CrPS4 (C2/m) was studied in rev-vdW-DF2, where its volume of the unit cell equals 477.0 Å³ and its number of formula units Z equals 4.

Within DFT (PBEsol), Al8Cr (I4/mmm) is found to have a volume of the unit cell of 278.1 Å³, a number of formula units Z of 2 and a volume per atom of 15.45 Å³.

GeSe (F-43m) was studied in DFT-LDA, where its unit cell volume equals 232.7 Å³, its number of atoms in the cell equals 8 and its volume per atom equals 29.08 Å³.

Within optPBE-vdW, CdIn4Sb4Se (Cm) is found to have a cell volume of 715.5 Å³ and a number of formula units Z of 2.